First-principles data

Task: estimate the DFT (r2SCAN) result for La₃Ag₂In₇ in R3̄m.
Answer: volume 25 Å³ per atom

Q: What does DFT (r2SCAN) give for Hf₂GeAs₃ in P4̄m2?
A: The nearest neighbours (Ge–As) is 2.61 Å and the nearest neighbours (Hf–As) is 2.78 Å.

Task: estimate the MACE-MPA-0+D3(BJ) (machine-learned potential) result for Mg₂CdZnO₄ in Cm ((001)-plane biaxial strain: +1%).
Answer: energy relative to the unstrained cell 1.061 meV/atom and mean in-plane stress, positive in tension 1.301 GPa

Q: What does DFT (r2SCAN) give for Tm₅Re₂O₁₂ in C2/m?
A: The bulk modulus is 190 GPa.

Task: estimate the DFT (r2SCAN) result for Ti₃PtO in I4/mcm.
Answer: reflectance (450 nm) 48 %, reflectance (550 nm) 48 %, reflectance (633 nm) 54 % and reflectance (650 nm) 56 %

Q: What does r2SCAN+rVV10 give for Fm-3m Pd(110) on Fm-3m ThO2(111)?
A: The shortest distance across is 2.14 Å and the interface dipole is 1.00 eV.

Task: estimate the r2SCAN+rVV10 result for Sc₂Ag₃Sb₃ in P4mm.
Answer: formation energy -0.5 eV per atom

Q: What does DFT (r2SCAN) give for MnInCrS₄ in Imma (300 K)?
A: The frequency below which heat is carried (50%) is 41 cm-1 and the frequency below which heat is carried (90%) is 127 cm-1.

Q: What does MS2 give for pyrope (Mg₃Al₂Si₃O₁₂)?
A: The isotropic shear modulus is 91.4 GPa, the isotropic Young's modulus is 233 GPa, the isotropic Poisson's ratio is 0.276, the elastic constant C11 is 298 GPa, the elastic constant C12 is 112 GPa and the elastic constant C13 is 112 GPa.
In the lab, Mg3Al2Si3O12 (Ia-3d) shows a shear modulus of 92 GPa (pyrope garnet), a Poisson's ratio of 0.28 (pyrope garnet), a C11 of 296.2 GPa (pyrope, garnet, single crystal, 298 K) and a C12 of 117 GPa (pyrope, garnet, single crystal, 298 K).

Q: What does DFT (r2SCAN) give for Al₃GaO₄ in P1?
A: The hole mass (harmonic mean over directions) is 1.502 m_e, the highest zone-centre vibration of the computed cell is 754.0 cm⁻¹ and the energy of mixing from GaO and AlO in the Imm2 structure is -28.26 meV/atom.

Task: estimate the TPSS result for CsKTl₂Pb₂ in P4mm.
Answer: calculated band gap 0.0 eV

Q: What does r2SCAN + spin-orbit coupling give for free carriers (electrons) in K₂AgNbS₄ in Fddd?
A: The Seebeck coefficient at 600 K (doping 1e+18 per cm³) is -751 μV/K, the Seebeck coefficient at 600 K (doping 1e+19 per cm³) is -552 μV/K, the Seebeck coefficient at 600 K (doping 1e+20 per cm³) is -354 μV/K and the Seebeck coefficient at 600 K (doping 1e+21 per cm³) is -156 μV/K.